Calculated properties

* hexagonal TaSrN2 in P63/mmc, no. 194: r²SCAN total magnetic moment per atom 0.00 μB/atom
* La2(CN2)NCl in Cmmm: r²SCAN volumetric mass density 4.77 g cm⁻³, E_hull (compound itself excluded from the hull) -96 meV per atom, crystal binding energy relative to isolated atoms 6.05 eV atom⁻¹